Hf2Ta3Pt (space group R-3m, No. 166) was studied in HSEsol, where its conventional cell volume (hexagonal axes, Z = 3) equals 337.3 Å³.

MoWP2I2 (space group P-6m2) was studied in DFT (LDA), where its conventional cell volume equals 118.6 Å³ and its number of atoms in the cell equals 6.

Cd7S2SeTe4 (space group R3m, No. 160) was studied in DFT-PBEsol, where its conventional cell volume (hexagonal axes) equals 1018 Å³, its number of atoms in the cell equals 42 and its volume per atom equals 24.24 Å³.

FePtSi2 (space group Pmn21, No. 31) was studied in DFT-PBEsol, where its conventional cell volume (Z = 2) equals 104.7 Å³.

Within DFT-r2SCAN, LaPd4Ag (space group F-43m, No. 216) is found to have a conventional cell volume (24 atoms) of 441.6 Å³ and a volume per atom of 18.40 Å³.

Hg2MnF6 (space group P-31m) was studied in r2SCAN+U, where its conventional cell volume equals 132.3 Å³ and its number of formula units Z equals 1.

Within MACE-MPA-0+D3(BJ) (machine-learned potential), Ba2ZrPdO6 (space group Fm-3m, No. 225) is found to have a conventional cell volume of 562.9 Å³ and a number of atoms in the cell of 40.

Within DFT-r2SCAN, In4N3Sb (space group Pmm2, No. 25) is found to have a conventional cell volume (Z = 1) of 152.9 Å³.

Within MACE-MPA-0 (machine-learned potential), Ba2ScTaO6 (space group Pmm2, No. 25) is found to have a conventional cell volume (10 atoms) of 145.4 Å³ and a volume per atom of 14.54 Å³.

Within DFT-r2SCAN, ScGeNbO6 (space group P-31m) is found to have a conventional cell volume (18 atoms) of 194.0 Å³ and a volume per atom of 10.78 Å³.

FePtNiSi3 (space group Pmm2, No. 25) was studied in mBEEF, where its conventional cell volume (Z = 1) equals 79.53 Å³.

Sc5Ga3 (space group P63/mcm, No. 193) was studied in DFT-PBE, where its conventional cell volume (Z = 2) equals 338.7 Å³.

Within GFN1-xTB (tight binding), PtS2 (space group P-3m1, No. 164) is found to have a conventional cell volume of 48.34 Å³ and a number of formula units Z of 1.

Within optPBE-vdW, VMn3Ga2C2 (space group P3m1, No. 156) is found to have a conventional cell volume (Z = 1) of 91.55 Å³ and a volume per atom of 11.44 Å³.

Within DFT-r2SCAN, Y2AlN3 (space group Immm, No. 71) is found to have a conventional cell volume of 152.9 Å³, a number of formula units Z of 2 and a volume per atom of 12.74 Å³.

ScCoGa5 (space group P4/mmm, No. 123) was studied in DFT-r2SCAN, where its conventional cell volume equals 110.3 Å³ and its number of formula units Z equals 1.

Within DFT-r2SCAN, WSiC2 (space group P-4m2, No. 115) is found to have a conventional cell volume (4 atoms) of 47.15 Å³ and a volume per atom of 11.79 Å³.

Pd7Ni (space group Fm-3m) was studied in DFT-HSE06, where its conventional cell volume (Z = 4) equals 466.8 Å³.

Ti6Ge5 (space group Ibam, No. 72) was studied in DFT-r2SCAN, where its conventional cell volume equals 697.8 Å³ and its number of atoms in the cell equals 44.

gamma-Li3AsO4 was studied in DFT-PBE, where its conventional cell volume (32 atoms) equals 355.5 Å³.

TaMnSi2 (space group Cmcm) was studied in DFT-r2SCAN, where its conventional cell volume (16 atoms) equals 228.3 Å³.

Within DFT-PBEsol, ZnSbO2I (space group P21/m, No. 11) is found to have a conventional cell volume (10 atoms) of 202.9 Å³.

B2 CaO was studied in OFR2, where its conventional cell volume (2 atoms) equals 24.21 Å³.

Within Stillinger-Weber (force field), CdHgTeSe (space group R3m, No. 160) is found to have a conventional cell volume (hexagonal axes) of 370.7 Å³ and a number of formula units Z of 3.